RbKAlF₅ (rubidium potassium aluminum fluoride) (Pmmm, No. 47) by LDA → cell volume (8 atoms) 126.9 Å³
GaAlNP (P3m1, No. 156) by PBEsol → cell volume V 121.7 Å³, number of atoms in the cell 8
Mg₂PbSnTe₄ (magnesium lead tin telluride) (Pmm2, No. 25) by r²SCAN → unit-cell volume 242.0 Å³, number of formula units Z 1
Nb-Ta compound NbTa₂ (Fd3̄m, No. 227) by r²SCAN → unit cell volume 451.6 Å³, number of atoms in the cell 24
MoPt2-type VNi₂ by HSE12 → unit-cell volume 65.52 Å³, number of formula units Z 2, volume per atom 10.92 Å³
CsK₃Cl₄ (cesium potassium chloride) (Cmmm, No. 65) by r²SCAN+D3(BJ) → unit cell volume 533.5 Å³, number of atoms in the cell 16
In₄N₃Br₃ (Cm, No. 8) by MACE-MPA-0 (machine-learned potential) → conventional cell volume (Z = 2) 500.7 Å³
CuTe (copper telluride) (F4̄3m, No. 216) by r²SCAN → unit cell volume 199.2 Å³, number of atoms in the cell 8
Sr-Mn-In compound SrMnIn₃ (Pm3̄m, No. 221) by PBEsol → unit-cell volume (Z = 1) 128.7 Å³
Li-Pd compound LiPd (R3̄m, No. 166) by r²SCAN → unit cell volume (hexagonal axes, Z = 3) 82.38 Å³
Pt₂TeCl₂ (Ibam, No. 72) by PBE → unit cell volume 581.2 Å³, number of atoms in the cell 20
HfTa₂Fe₂CuInSb₂ (Imm2, No. 44) by r²SCAN → unit-cell volume (18 atoms) 324.0 Å³